DFT results

According to PET-OMat-S (machine-learned potential), In$_{4}$AsNSb$_{2}$ in Pm has a cell volume V (8 atoms) of 229.6 Å³.
According to PET-MAD-S 1.6 (machine-learned potential), the Rh-Al compound RhAl$_{2}$ in Fm$\bar{3}$m has a unit-cell volume (12 atoms) of 200.3 Å³.
At the r2SCAN+U level, RbPb2UBr8 in P2/m, monoclinic shows a cell volume V (12 atoms) of 471.6 Å³.
At the r2SCAN+rVV10 level, titanium tin boride (Ti$_{3}$SnB) in Pm$\bar{3}$m shows a unit cell volume (5 atoms) of 79.10 Å³.
At the r2SCAN level, W$_{25}$Re$_{3}$GeAs in P4mm shows a conventional cell volume of 473.4 Å³, a number of formula units Z of 1 and a volume per atom of 15.78 Å³.
At the PET-OMat-S (machine-learned potential) level, the W-Co-Cu compound W$_{2}$CoCu in Pmm2 shows a volume of the unit cell of 54.33 Å³ and a number of formula units Z of 1.
According to PET-OMAD-S+D3(BJ) (machine-learned potential), ZnCl$_{2}$ (zinc chloride) in R$\bar{3}$m has a cell volume V (hexagonal axes, Z = 3) of 178.7 Å³.
At the r2SCAN level, ZnSnN$_{2}$ (zinc tin nitride) in P$\bar{4}$m2 shows a unit cell volume (4 atoms) of 53.76 Å³ and a volume per atom of 13.44 Å³.
At the MACE-MPA-0 (machine-learned potential) level, indium scandium oxide (InScO$_{3}$) in R3 shows a unit-cell volume (hexagonal axes, Z = 6) of 400.4 Å³ and a volume per atom of 13.35 Å³.
At the PBE level, the Gd-Pd-Hg compound GdPd$_{2}$Hg in Fm$\bar{3}$m shows a unit cell volume (Z = 4) of 319.2 Å³ and a volume per atom of 19.95 Å³.
At the r2SCAN level, BAl3Sb4 in Pmm2 shows a conventional cell volume of 214.4 Å³, a number of formula units Z of 1 and a volume per atom of 26.79 Å³.
According to PBEsol, AuIn2 in Fm-3m has a volume of the conventional unit cell of 277.7 Å³ and a number of atoms in the cell of 12.